SrHfSi2O7 in C2; DFT (r2SCAN); max. thickness-shear k² 5.0 %; largest thin-film piezoelectric coefficient e$_{31}$,f 1.07 C/m2; maximum harvesting FOM (e$_{31}$,f)²/(ε_0ε_r) 9.2 GPa
(110) tetragonal sodium orthosilicate surface in P$\bar{4}$2$_1$c; DFT (r2SCAN); surface ionization energy 3.89 eV
monoclinic BaSr$_2$Ca$_2$Ge$_2$N$_6$ in C2/m; DFT (r2SCAN); heat of formation -0.86 eV atom⁻¹
orthorhombic LaPtO$_3$ in Pbcm; hybrid DFT (HSE06); computed minimum direct energy gap 1.05 eV
orthorhombic Cs$_2$TiSe$_3$ in Cmcm; r2SCAN+rVV10; average electron effective mass 0.99 m_e
trigonal InGa$_5$As$_6$ in P3m1; MACE-MPA-0+D3(BJ) (machine-learned potential) (remark: without LO-TO splitting); highest-frequency Γ mode without LO–TO splitting 259 1/cm
bandylite (H$_4$CuBO$_4$Cl), Al$_\text{B}$ center, site fraction 1/4; PBEsol+DMFT; largest paramagnetic-state d-shell local moment at long times 0.898 Bohr magnetons; largest unscreened (instantaneous) d-shell local moment 0.954 Bohr magnetons
trigonal Tl$_3$Hg$_2$ZnF$_9$ in P$\bar{3}$m1; r2SCAN shifted to the HSE06 gap; long-wavelength limit of the optical refractive index n$_∞$ 1.81; ε$_∞$ 3.27; n at 589 nm 1.84; long-wavelength Δn 0.001; birefringence (λ = 589 nm) 0.002; Abbe number (ν$_d$) 32